First-principles data

* Ba4Fe3O10 [I4/mmm]: r²SCAN+U current spin polarisation P 100 %
* Rb3U2NpS6 [C2/m]: r²SCAN+rVV10 current spin polarisation P 100 %
* C24H12Cl4FeO10S8 [C2/m]: r²SCAN+rVV10 current spin polarisation P 1 %
* AgNiO6Pd2 [C2/m]: r²SCAN+U current spin polarisation P 100 %
* O8RuSnSr4 [P4/mmm]: r²SCAN current spin polarisation P -73 %
* VSe2 [P63/mmc]: r²SCAN+rVV10 current spin polarisation P 76 %
* Cl12Cs5V2 [P-1]: r²SCAN+U+rVV10 current spin polarisation P 100 %